Calculated properties

Crystal  Space group  System  Theory  Remark  Result  expt.
orthorhombic MgGeN$_2$  Pna2$_1$  -  r²SCAN+rVV10  -  crystallographic density D$_x$ 4.44 g/cc; energy relative to the most stable decomposition products -261 meV/atom; cohesive energy per atom 4.65 eV per atom  density 4.41 g/cm³ (X-ray density, X-ray powder diffraction)
wurtzite-kesterite Ag$_2$ZnSnS$_4$  -  -  r2SCAN  -  crystallographic density D$_x$ 4.76 g/cc; energy relative to the most stable decomposition products -10 meV/atom; cohesive energy per atom 3.28 eV per atom  Ag2ZnSnS4 (pirquitasite, I-4): density 4.822 g/cm³ (calculated from X-ray cell, X-ray diffraction)
tetragonal CsBa$_2$Cr$_2$F$_{11}$  I4/mmm  -  r²SCAN+U  -  crystallographic density D$_x$ 4.34 g/cc; energy relative to the most stable decomposition products -5 meV/atom  -
Zr3AlO  Cmcm  -  r2SCAN  -  crystallographic density D$_x$ 6.10 g/cc; energy relative to the most stable decomposition products 3 meV/atom; cohesive energy per atom 6.12 eV per atom; total DOS at the Fermi energy 0.48 per eV per atom  -
rhombohedral LiHf$_4$Se$_8$  R$\bar{3}$m  -  r²SCAN+rVV10  -  crystallographic density D$_x$ 7.24 g/cc; energy relative to the most stable decomposition products 7 meV/atom; cohesive energy per atom 5.38 eV per atom; total DOS at the Fermi energy 0.30 per eV per atom  -
trigonal Ag$_{18}$RuN$_6$Se$_5$O$_{18}$  P3  -  r2SCAN  -  crystallographic density D$_x$ 6.53 g/cc; energy relative to the most stable decomposition products 338 meV/atom; cohesive energy per atom 3.23 eV per atom  -
a-Al$_{0.66}$Hf$_{0.24}$Y$_{0.1}$O$_{1.62}$  -  -  r²SCAN+rVV10  a learned potential made the glass  mass density ρ$_m$ 5.17 g/cc  -
tetragonal Ti$_2$NbBi  P4/mmm  -  r²SCAN+rVV10  -  crystallographic density D$_x$ 8.81 g/cc; energy relative to the most stable decomposition products 4 meV/atom; cohesive energy per atom 4.98 eV per atom; total DOS at the Fermi energy 0.73 per eV per atom  -
CrNiC  P21/m  -  r2SCAN  -  crystallographic density D$_x$ 7.28 g/cc; energy relative to the most stable decomposition products 119 meV/atom; cohesive energy per atom 5.14 eV per atom; total DOS at the Fermi energy 0.47 per eV per atom  -
monoclinic Au$_5$Sn$_4$  C2/m  no spin  r²SCAN+rVV10  -  crystallographic density D$_x$ 12.22 g/cc; cohesive energy per atom 3.71 eV per atom; total DOS at the Fermi energy 0.325 per eV per atom  -
amorphous silicon aluminum oxynitride (Si$_{0.74}$Al$_{0.26}$O$_{0.994}$N$_{0.584}$)  -  -  r²SCAN+rVV10  a learned potential made the glass  mass density ρ$_m$ 2.85 g/cc  -
W5Mo  Cmmm  -  r²SCAN+rVV10  -  crystallographic density D$_x$ 17.83 g/cc; energy relative to the most stable decomposition products 10 meV/atom; cohesive energy per atom 7.99 eV per atom; total DOS at the Fermi energy 0.39 per eV per atom  -
FeCoP  Pnma  -  r2SCAN  -  crystallographic density D$_x$ 7.50 g/cc; energy relative to the most stable decomposition products -30 meV/atom; cohesive energy per atom 4.69 eV per atom; total DOS at the Fermi energy 0.25 per eV per atom  -
orthorhombic Rb$_4$Au$_4$Se$_2$TeS  Imm2  -  HSE06  -  crystallographic density D$_x$ 5.676 g/cc; mean nearest-neighbour (NN) spacing 2.780 Å; unit-cell parameter a 6.974 Å; b lattice parameter 14.52 Å; c lattice constant 8.360 Å; mean bond length at the Te site for 2-fold coordination 2.592 Å  -
amorphous Co$_{0.78}$Fe$_{0.11}$Zr$_{0.11}$ alloy  -  -  r2SCAN  a learned potential made the glass  mass density ρ$_m$ 8.42 g/cc  -
a-Al$_{0.53}$Si$_{0.47}$O$_{1.73}$  -  -  r²SCAN+rVV10  a learned potential made the glass  mass density ρ$_m$ 2.66 g/cc  -
tetragonal LaNi$_2$Sb$_2$  P4/nmm  -  r2SCAN  -  crystallographic density D$_x$ 8.20 g/cc; energy relative to the most stable decomposition products -26 meV/atom; cohesive energy per atom 4.41 eV per atom; total DOS at the Fermi energy 0.43 per eV per atom  -
KHgSbS3  C2/c  -  r2SCAN  -  crystallographic density D$_x$ 4.58 g/cc; energy relative to the most stable decomposition products 4 meV/atom; cohesive energy per atom 2.78 eV per atom  -
orthorhombic KPbVO$_4$  Pnma  -  r2SCAN  -  crystallographic density D$_x$ 5.32 g/cc  -
monoclinic InNiO$_2$  C2/m  -  r2SCAN  -  crystallographic density D$_x$ 7.029 g/cc; mean nearest-neighbour (NN) spacing 2.028 Å; mean bond length at the Ni site for 6-fold coordination 1.967 Å  -
tetragonal V$_2$Ru$_3$In  P4/mmm  -  r2SCAN  -  crystallographic density D$_x$ 9.947 g/cc; mean nearest-neighbour (NN) spacing 2.590 Å; unit-cell parameter a 3.005 Å; c lattice constant 9.614 Å; In-site bond length averaged over the 14 nearest neighbours 2.972 Å  -
tetragonal Be$_5$P$_3$  I$\bar{4}$m2  -  r²SCAN+rVV10  -  crystallographic density D$_x$ 2.27 g/cc; energy relative to the most stable decomposition products 184 meV/atom; cohesive energy per atom 3.89 eV per atom; total DOS at the Fermi energy 0.27 per eV per atom  -
amorphous Al51Sr49 oxide  -  -  r²SCAN+rVV10  a learned potential made the glass  dens. 3.770 g/cc; modulus of elasticity 79.271 GPa; mean coordination of the cations 5.216; mean bond length 2.263 Å; formation energy E$_f$ -3.232 eV per atom  -
Pt4NiAl2Si3  Amm2  -  PBEsol  -  crystallographic density D$_x$ 11.84 g/cc; mean nearest-neighbour (NN) spacing 2.529 Å; unit-cell parameter a 2.951 Å; b lattice parameter 4.197 Å; c lattice constant 22.13 Å; Si-site bond length averaged over the 12 nearest neighbours 2.706 Å  -
monoclinic Mg$_7$HgS$_2$Te$_6$  Pm  -  PBEsol  -  crystallographic density D$_x$ 4.074 g/cc; mean nearest-neighbour (NN) spacing 2.654 Å; unit-cell parameter a 7.628 Å; b lattice parameter 4.425 Å; c lattice constant 14.72 Å; lattice angle β of the conventional cell 100.1 degrees  -
monoclinic RhNiAl$_2$  Cm  -  r2SCAN  -  crystallographic density D$_x$ 6.962 g/cc; mean nearest-neighbour (NN) spacing 2.497 Å; unit-cell parameter a 8.981 Å; b lattice parameter 2.858 Å; c lattice constant 4.184 Å; lattice angle β of the conventional cell 106.7 degrees  -
monoclinic Cs$_2$GeSe$_3$  C2/m  -  r²SCAN+rVV10  -  crystallographic density D$_x$ 4.31 g/cc; energy relative to the most stable decomposition products -33 meV/atom; cohesive energy per atom 3.36 eV per atom  Cs2GeSe3 (monoclinic): density 4.248 g/cm³ (X-ray density)
triclinic RbCuCoF$_6$  P1  -  r²SCAN+U  -  crystallographic density D$_x$ 3.99 g/cc; energy relative to the most stable decomposition products 4 meV/atom  -
orthorhombic Pd$_2$Ag$_3$  Immm  -  r²SCAN+rVV10  -  crystallographic density D$_x$ 11.18 g/cc; energy relative to the most stable decomposition products 16 meV/atom; cohesive energy per atom 3.74 eV per atom; total DOS at the Fermi energy 0.32 per eV per atom  -
orthorhombic Ta$_2$NbWIr  Fmm2  -  r2SCAN  -  crystallographic density D$_x$ 16.44 g/cc; mean nearest-neighbour (NN) spacing 2.775 Å; mean bond length at the W site for 14-fold coordination 2.977 Å; mean bond length at the Nb site for 14-fold coordination 2.994 Å  -
a-La$_{0.85}$Ta$_{0.09}$Hf$_{0.06}$O$_x$  -  -  r²SCAN+rVV10  a learned potential made the glass  dens. 6.554 g/cc; modulus of elasticity 81.831 GPa; mean coordination of the cations 6.413; mean bond length 2.405 Å; formation energy E$_f$ -3.638 eV per atom  -
amorphous Fe$_{0.71}$B$_{0.22}$C$_{0.07}$ alloy  -  -  r2SCAN  a learned potential made the glass  mass density ρ$_m$ 7.17 g/cc  -